Simulation summary

orthorhombic Ba5P2O2 [Ima2, no. 46], p-type carriers by r²SCAN + SOC => highest power factor over relaxation time (300 K) 10 ×10¹⁰ W/(m K² s), highest power factor over relaxation time (600 K) 14 ×10¹⁰ W/(m K² s), highest power factor over relaxation time (900 K) 18 ×10¹⁰ W/(m K² s)
Hf4CoNiAs2 [Pm] by r²SCAN => shear modulus 91.7 GPa, Young's modulus 230 GPa, Poisson ratio 0.25, density 11.9 g/cm³, hydrostatic bulk modulus 155 GPa, universal anisotropy index 0.34
CoCu [R-3m] by r²SCAN => unscreened plasma energy of free electrons 5.91 eV, least unscreened plasma energy over polarisations 4.80 eV, lowest plasmon 11.45 eV, plasmonic quality −ε1/ε2 at 633 nm 0.75, sunlight absorbed by an opaque piece 28 %, daylight through a 10 nm film 22 %
Sr2RhZn [Amm2] by r²SCAN => permittivity at 633 nm (ε1) -1.5, permittivity at 633 nm (ε2) 13